DFT results

compound & space group & system & functional & energy of the cheapest swap of Li and Zn [eV] \\
\hline
As$_3$Li$_3$Mg$_2$Zn & Imm2, #44 & elements: Li and Zn & r2SCAN & 0.46 \\